Calculated properties

## HgZnSe2 (space group Pmn21), electrons
r2SCAN + spin-orbit coupling results
remark: The undoped crystal's own electrons and holes change the coefficient by 10 μV/K or more up to 10¹⁸ per cm³ at 600 K and up to 10¹⁸ at 900 K, and the second set's often at heavier doping and lower temperature too. Those values hang on the gap, and on giving electrons and holes the same relaxation time. r2SCAN usually makes a gap too narrow
Seebeck coefficient at 600 K (doping 1e+18 per cm³): -210 μV/K
Seebeck coefficient at 600 K (doping 1e+19 per cm³): -91 μV/K

## BNa₃O₃ (space group P2₁/c), n-type conduction
HSE06 + spin-orbit coupling results
Seebeck coefficient at 600 K (doping 1e+18 per cm³): -498 μV/K
Seebeck coefficient at 600 K (doping 1e+19 per cm³): -302 μV/K
Seebeck coefficient at 600 K (doping 1e+20 per cm³): -127 μV/K